phonons alone in PBEsol, at 300 K predicts that MgDy₂Ge₂ [#127] has an electron MFP at room temperature of 8.2 nm.